At the r2SCAN level, tetragonal Al1 Sc1 Si2 (space group #119) shows an interband ε2 (3 eV) of 28 and an interband ε2 (5 eV) of 8.7.

According to r2SCAN, Ba2CuGa7 (space group P4mm) has an interband ε2 (3 eV) of 15 and an interband ε2 (5 eV) of 6.3.